Computed values

Compound, Symmetry, Theory, Result
Fr4TlBr5, #79, r²SCAN, unit-cell volume 980.2 Å³; number of atoms in the cell 20
Cs2CaSnPo4, #121, r2SCAN+rVV10, unit-cell volume 683.4 Å³; number of formula units Z 2
PtAgCuAl3, #25, r²SCAN, unit cell volume 102.6 Å³; number of formula units Z 1
Th(HSO4)2(SO4), #2, r²SCAN, unit-cell volume (Z = 2) 454.0 Å³; volume per atom 12.61 Å³
ordered MgSnAs0.5P1.5, #5, r2SCAN+rVV10, unit-cell volume 406.4 Å³; number of atoms in the cell 16
La3Y2Si2O12, #12, SevenNet-0 (machine-learned potential), unit-cell volume (Z = 2) 521.2 Å³
TiCoZn2, #59, r²SCAN, cell volume V (Z = 2) 106.5 Å³; volume per atom 13.31 Å³
SnSi3C2Ge2, #156, rev-vdW-DF2, volume of the unit cell 256.4 Å³; number of formula units Z 2
FeNiCu, #129, r²SCAN, unit cell volume (6 atoms) 67.56 Å³
La2SbSe, #12, mBEEF, volume of the unit cell 252.5 Å³; number of atoms in the cell 8
Mg2GeZnS4, #99, PBEsol, cell volume 139.5 Å³; number of atoms in the cell 8
KMnCrF6, F-43m, PBE, unit cell volume (36 atoms) 531.7 Å³
Y6Se9S2, #6, r²SCAN, conventional cell volume (Z = 1) 395.8 Å³
La3Ag2Al, P-3m1, PET-OMAD-S (machine-learned potential), unit cell volume (Z = 1) 159.5 Å³; volume per atom 26.58 Å³
C15 CaAl2, Fd-3m, vdW-DF-cx, unit-cell volume 506.0 Å³; number of atoms in the cell 24
AuGeSb, #198, r²SCAN, unit-cell volume 267.0 Å³; number of formula units Z 4; volume per atom 22.25 Å³
HgCdSTe, #160, Stillinger-Weber (force field), conventional cell volume (hexagonal axes) 697.7 Å³; number of formula units Z 6
Hf2RuCu, #225, PBEsol, cell volume V (16 atoms) 264.8 Å³
Pt5Cu, #65, WC, volume of the conventional unit cell 174.9 Å³; number of atoms in the cell 12
K2Te, #225, r²SCAN, cell volume 548.5 Å³; number of atoms in the cell 12; volume per atom 45.71 Å³
Sc4Sn3O12, #2, r²SCAN, volume of the conventional unit cell (38 atoms) 441.2 Å³
CaLaScHfO6, #7, r²SCAN, conventional cell volume 261.6 Å³; number of formula units Z 2
Rb2(C6HO4Cl2)2(C6H2O4Cl2)·6H2O, #2, r2SCAN+rVV10, unit-cell volume 675.6 Å³; number of atoms in the cell 60
CsKSe, #216, PET-OMAD-S+D3(BJ) (machine-learned potential), cell volume (12 atoms) 482.8 Å³